When SrSc2Pd3 [P4/mmm] is calculated with r²SCAN, the stiffness coefficient c11 is 117 GPa, the stiffness coefficient c12 is 69.1 GPa, the stiffness coefficient c13 is 56.7 GPa, the stiffness coefficient c33 is 135 GPa, the stiffness coefficient c44 is 26.2 GPa and the stiffness coefficient c66 is 34.1 GPa.

We ran r²SCAN on fergusonite TmNbO4 and found that its stiffness coefficient c46 is -1.7 GPa.

When ZnMn(CO3)2 [R-3] is calculated with r2SCAN+U, the stiffness coefficient c11 is 240 GPa, the stiffness coefficient c12 is 106 GPa, the stiffness coefficient c13 is 79.6 GPa, the stiffness coefficient c33 is 144 GPa, the stiffness coefficient c44 is 44.3 GPa and the stiffness coefficient c14 is 13.3 GPa.

We ran r²SCAN on Ru5Al4Sn [P4/mmm] and found that its stiffness coefficient c11 is 352 GPa, its stiffness coefficient c12 is 146 GPa, its stiffness coefficient c13 is 154 GPa, its stiffness coefficient c33 is 355 GPa, its stiffness coefficient c44 is 126 GPa and its stiffness coefficient c66 is 122 GPa.

We ran r²SCAN on Nb3WB4 [Pm] and found that its stiffness coefficient c44 is 262 GPa, its stiffness coefficient c55 is 208 GPa, its stiffness coefficient c66 is 208 GPa, its stiffness coefficient c15 is 14.2 GPa, its stiffness coefficient c25 is -4.4 GPa and its stiffness coefficient c35 is -1.7 GPa.

We ran r2SCAN+U on TiVO4 [Pmn21] and found that its stiffness coefficient c44 is 70.7 GPa, its stiffness coefficient c55 is 36.3 GPa and its stiffness coefficient c66 is 62.5 GPa.

We ran r2SCAN+U on V6O7F5 [P1] and found that its stiffness coefficient c45 is -10.6 GPa, its stiffness coefficient c46 is -14.6 GPa and its stiffness coefficient c56 is 33.2 GPa.

We ran r²SCAN on CoZr2S4 [Cm] and found that its stiffness coefficient c11 is 106 GPa, its stiffness coefficient c12 is 21.2 GPa, its stiffness coefficient c13 is 53.4 GPa, its stiffness coefficient c22 is 167 GPa, its stiffness coefficient c23 is 43.9 GPa and its stiffness coefficient c33 is 124 GPa.

We ran r²SCAN on FePt6Ag [P4/mmm] and found that its stiffness coefficient c11 is 301 GPa, its stiffness coefficient c12 is 199 GPa, its stiffness coefficient c13 is 197 GPa, its stiffness coefficient c33 is 303 GPa, its stiffness coefficient c44 is 89.5 GPa and its stiffness coefficient c66 is 91.0 GPa.

We ran r²SCAN on YbRh2Ge2 [I4/mmm] and found that its stiffness coefficient c11 is 209 GPa, its stiffness coefficient c12 is 99.2 GPa, its stiffness coefficient c13 is 81.3 GPa, its stiffness coefficient c33 is 201 GPa, its stiffness coefficient c44 is 61.2 GPa and its stiffness coefficient c66 is 94.8 GPa.

When V2Te3Se [Pm] is calculated with r2SCAN+rVV10, the stiffness coefficient c44 is 17.2 GPa, the stiffness coefficient c55 is 12.9 GPa, the stiffness coefficient c66 is 40.9 GPa, the stiffness coefficient c15 is 4.0 GPa, the stiffness coefficient c25 is -6.8 GPa and the stiffness coefficient c35 is -0.8 GPa.

We ran r2SCAN+rVV10 on C11H11CaNO7 [P-1] and found that its stiffness coefficient c24 is 0.8 GPa, its stiffness coefficient c25 is 0.3 GPa, its stiffness coefficient c26 is -0.1 GPa, its stiffness coefficient c34 is 5.5 GPa, its stiffness coefficient c35 is 4.1 GPa and its stiffness coefficient c36 is 4.4 GPa.

We ran r2SCAN+U on Ba2Mn2PO3F7 [P21/c] and found that its stiffness coefficient c44 is 22.9 GPa, its stiffness coefficient c55 is 29.4 GPa, its stiffness coefficient c66 is 20.3 GPa, its stiffness coefficient c15 is -6.0 GPa, its stiffness coefficient c25 is 2.2 GPa and its stiffness coefficient c35 is -4.1 GPa.

When LaAg(SeO4)2 [P-1] is calculated with r²SCAN, the stiffness coefficient c44 is 12.1 GPa, the stiffness coefficient c55 is 16.6 GPa, the stiffness coefficient c66 is 20.4 GPa, the stiffness coefficient c14 is -7.6 GPa, the stiffness coefficient c15 is -5.5 GPa and the stiffness coefficient c16 is 4.8 GPa.

When Hf3Ti4Sn2 [C2/m] is calculated with r²SCAN, the stiffness coefficient c11 is 194 GPa, the stiffness coefficient c12 is 86.2 GPa, the stiffness coefficient c13 is 50.7 GPa, the stiffness coefficient c22 is 150 GPa, the stiffness coefficient c23 is 112 GPa and the stiffness coefficient c33 is 171 GPa.

When InSbTe4 [C2/m] is calculated with r2SCAN+rVV10, the stiffness coefficient c11 is 82.5 GPa, the stiffness coefficient c12 is 58.7 GPa, the stiffness coefficient c13 is 23.6 GPa, the stiffness coefficient c22 is 90.5 GPa, the stiffness coefficient c23 is 26.0 GPa and the stiffness coefficient c33 is 55.3 GPa.

We ran r2SCAN+U on MgCrF5 [P2_1/c] and found that its stiffness coefficient c46 is 5.2 GPa.

We ran r2SCAN+rVV10 on C18H32N4O4 [P-1] and found that its stiffness coefficient c11 is 17.4 GPa, its stiffness coefficient c12 is 12.2 GPa, its stiffness coefficient c13 is 5.1 GPa, its stiffness coefficient c22 is 15.6 GPa, its stiffness coefficient c23 is 6.5 GPa and its stiffness coefficient c33 is 25.6 GPa.

We ran r2SCAN+rVV10 on α-ZrI2 and found that its stiffness coefficient c44 is 8.6 GPa, its stiffness coefficient c55 is 4.1 GPa, its stiffness coefficient c66 is 33.4 GPa, its stiffness coefficient c15 is 1.8 GPa, its stiffness coefficient c25 is -1.5 GPa and its stiffness coefficient c35 is -0.9 GPa.

When Ba3SbO6 [P2_1/c] is calculated with r²SCAN, the stiffness coefficient c46 is 7.5 GPa.

We ran r²SCAN on Ca4Au3Si [Pmm2] and found that its stiffness coefficient c11 is 51.4 GPa, its stiffness coefficient c12 is 44.1 GPa, its stiffness coefficient c13 is 40.1 GPa, its stiffness coefficient c22 is 91.8 GPa, its stiffness coefficient c23 is 40.7 GPa and its stiffness coefficient c33 is 88.9 GPa.

When Y4GeSbTe2 [P2/m] is calculated with r2SCAN+rVV10, the stiffness coefficient c44 is 56.4 GPa, the stiffness coefficient c55 is 53.9 GPa, the stiffness coefficient c66 is 44.0 GPa, the stiffness coefficient c15 is -16.9 GPa, the stiffness coefficient c25 is 19.0 GPa and the stiffness coefficient c35 is 0.6 GPa.

We ran r²SCAN on Y3Au2Ga3 [Cmcm] and found that its stiffness coefficient c44 is 51.1 GPa, its stiffness coefficient c55 is 58.3 GPa and its stiffness coefficient c66 is 51.7 GPa.

We ran r²SCAN on MgZnTi2O6 [C2/c] and found that its stiffness coefficient c46 is 20.8 GPa.

We ran r²SCAN on Ni2PdSb [Pmmn] and found that its stiffness coefficient c44 is 51.4 GPa, its stiffness coefficient c55 is 20.8 GPa and its stiffness coefficient c66 is 59.4 GPa.

When La6Bi3Sb2Se [C2/m] is calculated with r2SCAN+rVV10, the stiffness coefficient c46 is -9.2 GPa.

When Ba2Rh2Sn2N [C2/m] is calculated with r²SCAN, the stiffness coefficient c46 is 4.5 GPa.

When La2Ga3Ge2 [C2/m] is calculated with r²SCAN, the stiffness coefficient c46 is -9.3 GPa.

We ran r²SCAN on Sr2PdAgP2 [P-6m2] and found that its stiffness coefficient c11 is 145 GPa, its stiffness coefficient c12 is 70.7 GPa, its stiffness coefficient c13 is 32.2 GPa, its stiffness coefficient c33 is 98.5 GPa and its stiffness coefficient c44 is 32.9 GPa.

We ran r²SCAN on MgCoIn5 [P4/mmm] and found that its stiffness coefficient c11 is 95.1 GPa, its stiffness coefficient c12 is 35.9 GPa, its stiffness coefficient c13 is 44.3 GPa, its stiffness coefficient c33 is 70.4 GPa, its stiffness coefficient c44 is 8.4 GPa and its stiffness coefficient c66 is 20.1 GPa.

We ran r²SCAN on YCoGa3 [Pm-3m] and found that its stiffness coefficient c11 is 171 GPa, its stiffness coefficient c12 is 59.6 GPa and its stiffness coefficient c44 is 63.9 GPa.

When TbMoO4F [P2_1/c] is calculated with r²SCAN, the stiffness coefficient c44 is 35.6 GPa, the stiffness coefficient c55 is 42.4 GPa, the stiffness coefficient c66 is 38.9 GPa, the stiffness coefficient c15 is -3.1 GPa, the stiffness coefficient c25 is 4.1 GPa and the stiffness coefficient c35 is -12.8 GPa.